Computed values

crystal  space group  functional  result
hexagonal WC (11$\bar{2}$0) with a tetragonal Ti$_3$Ge (101) overlayer  -  r2SCAN+rVV10  interfacial work of separation 4.95 J/m2; shortest nearest-neighbour distance across the interface 2.10 angstrom; junction contact potential -1.03 eV
Li$_3$Bi$_2$ScS$_6$  C2/m, monoclinic  r2SCAN  energy separation ΔE to the next valence band 0.78 eV